Computed values

Cu3VO4 (space group C2/c) by r²SCAN+U => volume of the conventional unit cell (32 atoms) 366.7 Å³
Al2InGaTe4 (space group I222) by PET-OMat-S (machine-learned potential) => volume of the conventional unit cell 477.2 Å³, number of formula units Z 2
LaSnTe3 (space group P4/nmm) by DFT (PBEsol) => volume of the conventional unit cell 309.3 Å³, number of atoms in the cell 10
Ru4Al (space group I4/m) by DFT (PBEsol) => volume of the conventional unit cell (Z = 2) 135.0 Å³
CuCd2GaS4 (space group I-4) by r2SCAN meta-GGA => volume of the conventional unit cell 347.5 Å³, number of formula units Z 2, volume per atom 21.72 Å³
Ba2Cu2HfSe5 (space group C2/m) by r2SCAN meta-GGA => volume of the conventional unit cell (Z = 2) 502.1 Å³, volume per atom 25.10 Å³
TeMoO6 (space group P4mm) by r2SCAN meta-GGA => volume of the conventional unit cell (8 atoms) 108.1 Å³, volume per atom 13.51 Å³
Y3CuO (space group Cmcm) by DFT (PBEsol) => volume of the conventional unit cell (20 atoms) 392.5 Å³
CuInTeS (space group P1) by B3LYP+SOC => volume of the conventional unit cell (Z = 4) 436.6 Å³, volume per atom 27.29 Å³
NbRu5Al4 (space group P4/mmm) by r2SCAN meta-GGA => volume of the conventional unit cell (Z = 1) 138.5 Å³
Ti2Ir3Ga (space group P4/mmm) by DFT (PBEsol) => volume of the conventional unit cell 86.50 Å³, number of atoms in the cell 6
rhombohedral perovskite LaNiO3 by AM05 => volume of the conventional unit cell (hexagonal axes) 328.7 Å³, number of formula units Z 6
Ga5P4As (space group R-3m) by GFN1-xTB (tight binding) => volume of the conventional unit cell (hexagonal axes) 563.2 Å³, number of formula units Z 3
Sc2AsTe (space group C2/m) by DFT (PBEsol) => volume of the conventional unit cell 176.6 Å³, number of atoms in the cell 8
LiAl5Se8 (space group P-42m) by r²SCAN+rVV10 => volume of the conventional unit cell (Z = 1) 337.1 Å³
Nb2Ru3Sn2 (space group R3m) by HSE06 hybrid DFT => volume of the conventional unit cell (hexagonal axes) 361.7 Å³, number of atoms in the cell 21, volume per atom 17.22 Å³
LiGa (space group Fd-3m) by AM05 => volume of the conventional unit cell 236.9 Å³, number of atoms in the cell 16, volume per atom 14.81 Å³
NaAlTe2 (space group I4/mcm) by DFT (PBEsol) => volume of the conventional unit cell (Z = 4) 446.9 Å³, volume per atom 27.93 Å³
Ni3Co2MnO8 (space group R-3m) by r²SCAN+U => volume of the conventional unit cell (hexagonal axes, Z = 3) 420.4 Å³
Au (space group Im-3m) by DFT (PBE) => volume of the conventional unit cell (2 atoms) 36.04 Å³, volume per atom 18.02 Å³
AlInGa4As6 (space group C222) by DFT (PBE) => volume of the conventional unit cell 589.6 Å³, number of atoms in the cell 24
Ge-III by PET-OMat-S (machine-learned potential) => volume of the conventional unit cell (12 atoms) 259.7 Å³
Zn2Al2Se5 (space group C2) by r2SCAN meta-GGA => volume of the conventional unit cell 857.9 Å³, number of atoms in the cell 36
GaAlNAs (space group P222_1) by PET-OMAD-S (machine-learned potential) => volume of the conventional unit cell 128.6 Å³, number of formula units Z 2
EuRuC2 (space group Cmcm) by PBE+U => volume of the conventional unit cell 246.7 Å³, number of atoms in the cell 16, volume per atom 15.42 Å³
Li2BiSbTe4 (space group P2/m) by r²SCAN+rVV10 => volume of the conventional unit cell 229.4 Å³, number of formula units Z 1, volume per atom 28.67 Å³
δ-FeSe by PET-OMat-S (machine-learned potential) => volume of the conventional unit cell 67.26 Å³, number of formula units Z 2, volume per atom 16.82 Å³
CaPtGeSi2 (space group I4mm) by r2SCAN meta-GGA => volume of the conventional unit cell 183.5 Å³, number of atoms in the cell 10
BaCaTa2O6 (space group P4/mmm) by r2SCAN meta-GGA => volume of the conventional unit cell 132.5 Å³, number of formula units Z 1
PbSeS (space group Pmn2_1) by DFT (PBEsol) => volume of the conventional unit cell 173.8 Å³, number of formula units Z 2
VRuPtPd (space group Pmmm) by TM => volume of the conventional unit cell 55.81 Å³, number of atoms in the cell 4, volume per atom 13.95 Å³
Ag2CuRu2 (space group I4/mmm) by r2SCAN meta-GGA => volume of the conventional unit cell (Z = 2) 147.0 Å³